DFT results

r2SCAN+rVV10 run on Cs3NbPo4 (space group I-43m) finished: energy above the ground-state hull = 34 meV atom⁻¹, atomization energy per atom = 3.12 eV atom⁻¹, ρ_calc = 5.62 g/cm^3, formation enthalpy with spin-orbit coupling = -0.688 eV atom⁻¹